Calculated properties

Within r2SCAN, Ni₆YSi₄ (P6̄m2) is found to have a K0 of 186 GPa.

Within r²SCAN+rVV10 with HSE06 band edges, an O dopant on a P site (O_P) in GaIn₇P₈ (F4̄3m) (site 16e at 0.88 0.88 0.88, in the growth that favours it most) is found to have a formation energy (EF = Eg/2) of 1.24 eV.

NZP-type CsHf₂P₃O₁₂ was studied in r2SCAN, where its shear modulus μ equals 57.8 GPa, its Young's modulus (Y) equals 149 GPa, its Poisson ratio (ν) equals 0.29, its crystallographic density Dx equals 4.86 g/cm3, its bulk modulus equals 114 GPa and its AU equals 1.1. When it is measured, the density is 4.93 g/cm³ (single crystal, X-ray density, X-ray diffraction).

CrBeLa₃S₇ (P6₃) was studied in r²SCAN shifted to the HSE06 gap, where its static index of refraction (electronic only) equals 2.57, its ε∞ equals 6.61, its 589 nm refractive index equals 2.83, its long-wavelength birefringence equals 0.030, its birefringence Δn at 589 nm equals 0.093 and its absorption threshold for vertical transitions at α = 1 μm⁻¹ equals 2.24 eV.